Simulation summary

Task: estimate the the study of a defect (r2SCAN, against HSE06's band edges) result for substitutional P on the S site in Zn2GaS3I (space group Pnma).
Answer: defect formation energy for a midgap Fermi level, minimized over the allowed atomic chemical potentials 1.58 eV

Q: What does the study of a defect (r2SCAN+rVV10, against HSE06's band edges) give for substitutional Br on the S site in Cd3Te2S (space group P3m1)?
A: The defect formation energy for a midgap Fermi level, minimized over the allowed atomic chemical potentials is -0.25 eV and the mid-gap defect formation energy minimised over sites and allowed chemical potentials is -0.25 eV.